DFT results

Formula	Symmetry	Method	Spin-Hall conductivity (SHC) at the HSE06 level [ħ/e S/cm]	σ$_{SH}$ (HSE06, spin ∥ spin current) [ħ/e S/cm]
tetragonal Cu$_{2}$Pd$_{2}$H	P4/mmm	HSE06, intrinsic part, bands filled at 300 K	129	2